crystal & symmetry & method & elastic constant (C11) [GPa] & elastic constant (C12) [GPa] & elastic constant (C13) [GPa] & elastic constant (C22) [GPa] & elastic constant (C23) [GPa] & elastic constant (C33) [GPa] \\
\hline
K3BaCu7S6 & C2/m & r2SCAN meta-GGA & 74.6 & 32.1 & 22.6 & 72.9 & 20.9 & 68.8 \\